La6Sb3TeSe2 [C2/m] by r2SCAN+rVV10 -> tellurium electric field gradient (Vzz) -3.23 ×10²¹ V/m², (Vxx − Vyy)/Vzz at the Te site 0.61, selenium electric field gradient (Vzz) -1.91 ×10²¹ V/m², (Vxx − Vyy)/Vzz at the Se site 0.50
PuBaO4 [Pbcm] by r2SCAN+U -> barium electric field gradient (Vzz) 4.49 ×10²¹ V/m², (Vxx − Vyy)/Vzz at the Ba site 0.44, magnitude of e²qQ/h at the Ba site 25.6 MHz, highest zero-field quadrupole resonance frequency of the Ba nuclei 13.2 MHz